DFT results

MgSc2Co (P4/mmm, no. 123) by LDA -> total spin moment 0.24 μB per formula unit
rosiaite-type manganese(II) antimonate by r2SCAN+U -> total spin moment 0.00 μB per formula unit
CaZn2Bi2 (P-3m1, no. 164) by r2SCAN+rVV10 -> total spin moment 0.00 μB per formula unit
Sr2Ca5Ir3N8 (P4mm, no. 99) by r2SCAN -> total spin moment 1.16 μB per formula unit
MgCo4Sn (F-43m) by PBEsol -> total spin moment 5.25 μB per formula unit
CoSb(PO4)2 (P-1) by r2SCAN+U+rVV10 (remark: the magnetic order is undecided) -> total spin moment 1.50 μB per formula unit
MnCdV2O7 (C2, no. 5) by r2SCANh (remark: not the ground state) -> total spin moment 5.00 μB per formula unit
Mn2IrPt9 (P4/mmm, no. 123) by r2SCAN -> total spin moment 0.00 μB per formula unit